{"formula": "PtZr₃", "sg": "Pm3̄n", "xc": "DFT-r2SCAN", "formation energy per atom [eV/atom]": -0.6}
{"formula": "NbRuIn2Sn3", "sg": "P42/mcm", "xc": "DFT-r2SCAN", "formation energy per atom [eV/atom]": 0.1}
{"formula": "Pt₇Rh₇Ru₂Ta₄", "sg": "P4/mmm", "xc": "DFT-r2SCAN", "formation energy per atom [eV/atom]": -0.6}
{"formula": "FeMnSi₅", "sg": "P2/m", "xc": "DFT-r2SCAN", "formation energy per atom [eV/atom]": -0.2}
{"formula": "AuTi₂N", "sg": "R3̄m", "xc": "DFT-r2SCAN", "formation energy per atom [eV/atom]": -1.2}
{"formula": "Zn₅ZrY₄", "sg": "P4/mmm", "xc": "DFT-r2SCAN", "formation energy per atom [eV/atom]": -0.4}
{"formula": "Ba2Zn3Al", "sg": "Cm", "xc": "DFT-r2SCAN", "formation energy per atom [eV/atom]": -0.2}
{"formula": "Ag₅SbSe₄", "sg": "Immm", "xc": "DFT-r2SCAN", "formation energy per atom [eV/atom]": -0.1}